According to r2SCAN, InY5 (P4/mmm) has a conventional cell volume of 187.4 Å³ and a number of formula units Z of 1.
According to r2SCAN, Ga4MgLa5 (P4/mmm) has a volume of the conventional unit cell (10 atoms) of 277.7 Å³.
At the MACE-MPA-0 (machine-learned potential) level, Hg3MgS4 (P3m1) shows a volume of the unit cell of 208.8 Å³ and a number of formula units Z of 1.
At the r2SCAN level, Cd4MgCa (C2/m) shows a unit cell volume of 284.8 Å³ and a number of formula units Z of 2.
At the MS-B86bl level, SnMgPd (F-43m) shows a cell volume of 251.8 Å³ and a number of atoms in the cell of 12.
According to LDA, Pb4SSe2Te (P2/m) has a unit cell volume of 226.4 Å³ and a number of atoms in the cell of 8.
According to r2SCAN, zinc-blende GaSb (F-43m) has a unit cell volume of 230.7 Å³ and a number of atoms in the cell of 8.
According to r2SCAN, NiHfScSi2 (C2/m) has a volume of the unit cell (Z = 4) of 313.4 Å³.
According to r2SCAN, LiZnInP2 (P-4m2) has a unit cell volume (5 atoms) of 97.75 Å³.
According to MACE-MPA-0 (machine-learned potential), Zn3InAlSe6 (R3) has a cell volume V (hexagonal axes, Z = 3) of 849.2 Å³.
At the MACE-MPA-0 (machine-learned potential) level, Mo4Ti3HfN4 (I4mm) shows a volume of the conventional unit cell of 290.6 Å³, a number of formula units Z of 2 and a volume per atom of 12.11 Å³.
According to PET-OMat-S (machine-learned potential), SnGaCo2Fe8 (I4/mmm) has a cell volume (Z = 2) of 295.0 Å³ and a volume per atom of 12.29 Å³.
According to r2SCAN, Ag2CaSe2 (P-3m1) has a volume of the conventional unit cell of 115.8 Å³ and a number of formula units Z of 1.
According to PET-OMat-S (machine-learned potential), TiCo2Al2 (R3m) has a volume of the conventional unit cell (hexagonal axes) of 201.2 Å³ and a number of atoms in the cell of 15.
According to PBE, ZrCs2F6 (Fm-3m) has a unit cell volume (36 atoms) of 855.0 Å³ and a volume per atom of 23.75 Å³.
At the PET-OMat-S (machine-learned potential) level, AlIrTa (I4mm) shows a cell volume V (Z = 2) of 92.82 Å³ and a volume per atom of 15.47 Å³.
According to r2SCAN, BaCaSn4 (R-3m) has a conventional cell volume (hexagonal axes) of 614.0 Å³, a number of formula units Z of 3 and a volume per atom of 34.11 Å³.
At the LDA level, AlInO3 (P6_3/mmc) shows a unit cell volume (Z = 2) of 106.7 Å³.
According to PBEsol, Ni3Co3Pt2 (P4mm) has a cell volume V of 93.45 Å³ and a number of atoms in the cell of 8.
According to r2SCAN, MgCa2S3 (P2/m) has a volume of the unit cell (Z = 2) of 277.6 Å³ and a volume per atom of 23.13 Å³.
According to PBEsol, BaC4O4 (I4_1/amd) has a unit-cell volume of 607.7 Å³ and a number of atoms in the cell of 36.
According to PBE+U, Ti2V2O7 (Ima2) has a unit cell volume (44 atoms) of 544.3 Å³.
At the PET-OMAD-S (machine-learned potential) level, Bi2O2Te (I4/mmm) shows a unit cell volume (10 atoms) of 198.4 Å³.
According to LDA, Zn2MgCdTe4 (Pm) has a unit-cell volume of 241.6 Å³, a number of formula units Z of 1 and a volume per atom of 30.20 Å³.
According to r2SCAN, MgLaSi2 (Cmmm) has a unit cell volume (Z = 4) of 346.6 Å³.
At the SevenNet-0 (machine-learned potential) level, CdPb5S6 (C2/m) shows a cell volume (24 atoms) of 626.2 Å³.
At the r2SCAN+rVV10 level, Tl3TiBr7 (Cm) shows a volume of the conventional unit cell of 742.5 Å³, a number of atoms in the cell of 22 and a volume per atom of 33.75 Å³.
At the PBEsol level, Ba2NiN2 (I4/mmm) shows a unit cell volume of 208.6 Å³ and a number of formula units Z of 2.
At the r2SCAN+rVV10 level, Ni2Y2S5 (Cmcm) shows a unit cell volume of 688.3 Å³ and a number of atoms in the cell of 36.
At the r2SCAN level, ZnCdGe2O6 (R3) shows a cell volume (hexagonal axes) of 318.3 Å³ and a number of formula units Z of 3.
At the PBEsol level, AlAgSiTe4 (I-4) shows a unit cell volume (Z = 2) of 413.6 Å³.
At the PBEsol level, Sn2AuPdAg2 (P4/nmm) shows a conventional cell volume of 227.1 Å³ and a number of formula units Z of 2.